Simulation summary

Within DFT (r2SCAN), InSrAsO in P6_3mc, no. 186 is found to have a phonon free energy at 50 K of 34 meV per atom, a phonon free energy at 100 K of 30 meV per atom, a phonon free energy at 200 K of 10 meV per atom, a phonon free energy at 298 K of -20 meV per atom, a phonon free energy at 600 K of -153 meV per atom and a phonon free energy at 1000 K of -390 meV per atom. Within r2SCAN+U, NiV2O10P2 in P2_1/c, no. 14 is found to have a phonon free energy at 50 K of 90 meV per atom, a phonon free energy at 100 K of 89 meV per atom, a phonon free energy at 200 K of 83 meV per atom, a phonon free energy at 298 K of 70 meV per atom, a phonon free energy at 600 K of 0.0 meV per atom and a phonon free energy at 1000 K of -145 meV per atom. ordered Mg0.5Zn0.5Se in P3m1, no. 156 was studied in r2SCAN+rVV10, where its phonon free energy at 50 K equals 32 meV per atom, its phonon free energy at 100 K equals 27 meV per atom, its phonon free energy at 200 K equals 7 meV per atom, its phonon free energy at 298 K equals -24 meV per atom, its phonon free energy at 600 K equals -160 meV per atom and its phonon free energy at 1000 K equals -401 meV per atom. Within DFT (r2SCAN), SrGaO(BO3) in Pccn is found to have a phonon free energy at 50 K of 85 meV per atom, a phonon free energy at 100 K of 83 meV per atom, a phonon free energy at 200 K of 73 meV per atom, a phonon free energy at 298 K of 57 meV per atom, a phonon free energy at 600 K of -27 meV per atom and a phonon free energy at 1000 K of -190 meV per atom. Cs2BiWO4(PO4) in Ibca was studied in DFT (r2SCAN), where its phonon free energy at 50 K equals 65 meV per atom, its phonon free energy at 100 K equals 61 meV per atom, its phonon free energy at 200 K equals 44 meV per atom, its phonon free energy at 298 K equals 19 meV per atom, its phonon free energy at 600 K equals -93 meV per atom and its phonon free energy at 1000 K equals -296 meV per atom. ordered CdSn0.5Ge0.5P2 in I-4, no. 82 was studied in DFT (r2SCAN), where its phonon free energy at 50 K equals 38 meV per atom, its phonon free energy at 100 K equals 34 meV per atom, its phonon free energy at 200 K equals 16 meV per atom, its phonon free energy at 298 K equals -11 meV per atom, its phonon free energy at 600 K equals -138 meV per atom and its phonon free energy at 1000 K equals -364 meV per atom. Within DFT (r2SCAN), Péligot's salt (CrKO3Cl) is found to have a phonon free energy at 50 K of 59 meV per atom, a phonon free energy at 100 K of 55 meV per atom, a phonon free energy at 200 K of 36 meV per atom, a phonon free energy at 298 K of 9 meV per atom, a phonon free energy at 600 K of -110 meV per atom and a phonon free energy at 1000 K of -324 meV per atom. Ca2P2S6 in P2_1/c, no. 14 was studied in DFT (r2SCAN), where its phonon free energy at 50 K equals 47 meV per atom, its phonon free energy at 100 K equals 45 meV per atom, its phonon free energy at 200 K equals 30 meV per atom, its phonon free energy at 298 K equals 7 meV per atom, its phonon free energy at 600 K equals -105 meV per atom and its phonon free energy at 1000 K equals -312 meV per atom. Ni3CaCs4F12 in R-3m, no. 166 was studied in r2SCAN+U, where its phonon free energy at 50 K equals 39 meV per atom, its phonon free energy at 100 K equals 36 meV per atom, its phonon free energy at 200 K equals 19 meV per atom, its phonon free energy at 298 K equals -8 meV per atom, its phonon free energy at 600 K equals -131 meV per atom and its phonon free energy at 1000 K equals -353 meV per atom. Within r2SCAN+rVV10, MgCa2SbAs in Cmc2_1, no. 36 is found to have a phonon free energy at 50 K of 29 meV per atom, a phonon free energy at 100 K of 25 meV per atom, a phonon free energy at 200 K of 6 meV per atom, a phonon free energy at 298 K of -25 meV per atom, a phonon free energy at 600 K of -163 meV per atom and a phonon free energy at 1000 K of -404 meV per atom. Within r2SCAN+U, VY2O5 in C2/c, no. 15 is found to have a phonon free energy at 50 K of 64 meV per atom, a phonon free energy at 100 K of 62 meV per atom, a phonon free energy at 200 K of 52 meV per atom, a phonon free energy at 298 K of 35 meV per atom, a phonon free energy at 600 K of -55 meV per atom and a phonon free energy at 1000 K of -230 meV per atom. GaZnCuSe3 in Cm, no. 8 was studied in DFT (r2SCAN), where its phonon free energy at 50 K equals 28 meV per atom, its phonon free energy at 100 K equals 23 meV per atom, its phonon free energy at 200 K equals 2 meV per atom, its phonon free energy at 298 K equals -31 meV per atom, its phonon free energy at 600 K equals -174 meV per atom and its phonon free energy at 1000 K equals -423 meV per atom. MgCdZn2S4 in I-42m was studied in DFT (r2SCAN), where its phonon free energy at 50 K equals 39 meV per atom, its phonon free energy at 100 K equals 35 meV per atom, its phonon free energy at 200 K equals 19 meV per atom, its phonon free energy at 298 K equals -8 meV per atom, its phonon free energy at 600 K equals -130 meV per atom and its phonon free energy at 1000 K equals -351 meV per atom. Within r2SCAN+U, CrOF3 in P41 is found to have a phonon free energy at 50 K of 67 meV per atom, a phonon free energy at 100 K of 65 meV per atom, a phonon free energy at 200 K of 55 meV per atom, a phonon free energy at 298 K of 37 meV per atom, a phonon free energy at 600 K of -55 meV per atom and a phonon free energy at 1000 K of -231 meV per atom. Within DFT (r2SCAN), β-SrNH is found to have a phonon free energy at 50 K of 118 meV per atom, a phonon free energy at 100 K of 116 meV per atom, a phonon free energy at 200 K of 104 meV per atom, a phonon free energy at 298 K of 85 meV per atom, a phonon free energy at 600 K of -8 meV per atom and a phonon free energy at 1000 K of -181 meV per atom. Within DFT (r2SCAN), PtZnO3 in R-3, no. 148 is found to have a phonon free energy at 50 K of 68 meV per atom, a phonon free energy at 100 K of 66 meV per atom, a phonon free energy at 200 K of 57 meV per atom, a phonon free energy at 298 K of 41 meV per atom, a phonon free energy at 600 K of -45 meV per atom and a phonon free energy at 1000 K of -213 meV per atom. Ba3Zn3(TeO6)(PO4)2 in P321 was studied in DFT (r2SCAN), where its phonon free energy at 50 K equals 72 meV per atom, its phonon free energy at 100 K equals 69 meV per atom, its phonon free energy at 200 K equals 58 meV per atom, its phonon free energy at 298 K equals 38 meV per atom, its phonon free energy at 600 K equals -55 meV per atom and its phonon free energy at 1000 K equals -233 meV per atom. Se2O5 in P2_1/c, no. 14 was studied in r2SCAN+rVV10, where its phonon free energy at 50 K equals 70 meV per atom, its phonon free energy at 100 K equals 67 meV per atom, its phonon free energy at 200 K equals 54 meV per atom, its phonon free energy at 298 K equals 34 meV per atom, its phonon free energy at 600 K equals -64 meV per atom and its phonon free energy at 1000 K equals -247 meV per atom. Ag2CuFeF7 in C2/c was studied in r2SCAN+U, where its phonon free energy at 50 K equals 42 meV per atom, its phonon free energy at 100 K equals 38 meV per atom, its phonon free energy at 200 K equals 20 meV per atom, its phonon free energy at 298 K equals -7 meV per atom, its phonon free energy at 600 K equals -132 meV per atom and its phonon free energy at 1000 K equals -354 meV per atom. Within r2SCAN+rVV10, Cd2ZrF8·6H2O in C2/c, no. 15 is found to have a phonon free energy at 50 K of 164 meV per atom, a phonon free energy at 100 K of 163 meV per atom, a phonon free energy at 200 K of 155 meV per atom, a phonon free energy at 298 K of 141 meV per atom, a phonon free energy at 600 K of 71 meV per atom and a phonon free energy at 1000 K of -67 meV per atom. Within r2SCAN+rVV10, GaSCl in Pmn2_1, no. 31 is found to have a phonon free energy at 50 K of 39 meV per atom, a phonon free energy at 100 K of 35 meV per atom, a phonon free energy at 200 K of 17 meV per atom, a phonon free energy at 298 K of -10 meV per atom, a phonon free energy at 600 K of -136 meV per atom and a phonon free energy at 1000 K of -362 meV per atom. ordered Mg0.2Cd0.8S in R3m, no. 160 was studied in r2SCAN+rVV10, where its phonon free energy at 50 K equals 34 meV per atom, its phonon free energy at 100 K equals 29 meV per atom, its phonon free energy at 200 K equals 9 meV per atom, its phonon free energy at 298 K equals -21 meV per atom, its phonon free energy at 600 K equals -157 meV per atom and its phonon free energy at 1000 K equals -396 meV per atom. Ru6Gd4O19 in I23, no. 197 was studied in DFT (r2SCAN), where its phonon free energy at 50 K equals 66 meV per atom, its phonon free energy at 100 K equals 64 meV per atom, its phonon free energy at 200 K equals 55 meV per atom, its phonon free energy at 298 K equals 38 meV per atom, its phonon free energy at 600 K equals -50 meV per atom and its phonon free energy at 1000 K equals -221 meV per atom. spinel Rh2ZnO4 was studied in DFT (r2SCAN), where its phonon free energy at 50 K equals 72 meV per atom, its phonon free energy at 100 K equals 70 meV per atom, its phonon free energy at 200 K equals 64 meV per atom, its phonon free energy at 298 K equals 50 meV per atom, its phonon free energy at 600 K equals -27 meV per atom and its phonon free energy at 1000 K equals -184 meV per atom.